Computed values

Compound  Space group  Method  Result
CuAuSn  I4/mmm, tetragonal  GGA-PBEsol  unit cell volume (12 atoms) 213.7 Å³
Ga3Sn  Pm-3m, cubic  LDA  unit cell volume 78.52 Å³; number of formula units Z 1
V15RuP64  C2  r²SCAN  unit cell volume (160 atoms) 2650 Å³
Rh2Ge3O9  C2/c, monoclinic  r²SCAN  unit cell volume 552.7 Å³; number of atoms in the cell 56